Simulation summary

Calculations on Ge on Si's site in amorphous ZrSiO4 (mean over sites) with HSE06 (remark: this method missed its lab check; a learned potential made the glass; only 3 of 6 sites gave a value) yield an Et − EV, vertical transition +1 → 0 of 2.42 eV and an unrelaxed charge transition level, energy below E_CBM, +1 → 0 in the +1 geometry of 3.18 eV.